Computed values

r²SCAN run on cubic Nb3Zr3C (Fd-3m) finished: B_0 = 147 GPa
MACE-MPA-0 (machine-learned potential) run on tetragonal GaCo2Nb2P (I-42d) finished: B_0 = 167 GPa
PET-MAD-S 1.6 (machine-learned potential) run on orthorhombic MoTa5N6 (Imm2) finished: B_0 = 289 GPa
r²SCAN run on SrRhZn2 (Cmcm) finished: B_0 = 52 GPa
r²SCAN run on Ca3MgGa3 (Cmcm) finished: B_0 = 41 GPa
r²SCAN run on hexagonal NbYB4 (P6/mmm) finished: B_0 = 225 GPa
r²SCAN+U run on triclinic NiBaP2O7 (P-1) finished: B_0 = 63 GPa
LDA run on tetragonal Tl2SeBr6 (I4/m) finished: B_0 = 27 GPa
r²SCAN+U run on monoclinic Ru2Fe2Sr8O13 (C2/m) finished: B_0 = 106 GPa
r²SCAN run on Pt5ZnAs (P4/mmm) finished: B_0 = 215 GPa
r²SCAN run on orthorhombic SnRuLaH (Pnma) finished: B_0 = 92 GPa
SevenNet-l3i5 (machine-learned potential) run on orthorhombic Ni7PdPtMn3 (Pmmm) finished: B_0 = 181 GPa
r²SCAN run on SrLaAuIn (F-43m) finished: B_0 = 48 GPa
r²SCAN run on Ta3NiH4 (R3c) finished: B_0 = 202 GPa
r²SCAN+rVV10 run on Tl2GeTe5 (P4/mbm) finished: B_0 = 26 GPa
r²SCAN run on monoclinic ErKP2S7 (P21/c) finished: B_0 = 24 GPa
r²SCAN+rVV10 run on BiSbS3 (Pnma) finished: B_0 = 34 GPa
PBEsol run on orthorhombic GaAu3Sr2 (Pmm2) finished: B_0 = 57 GPa
r²SCAN run on orthorhombic WFr3AsSe3 (Pnma) finished: B_0 = 14 GPa
r²SCAN run on hexagonal ScC6As (P63mc) finished: B_0 = 22 GPa
r²SCAN run on cubic InZnCuY (F-43m) finished: B_0 = 85 GPa
r²SCAN+rVV10 run on CaY5Bi6 (C2/m) finished: B_0 = 56 GPa
PBEsol run on Cu3Tl2SeS (R3m) finished: B_0 = 38 GPa
r²SCAN run on Ta2V3Si (P63/mmc) finished: B_0 = 207 GPa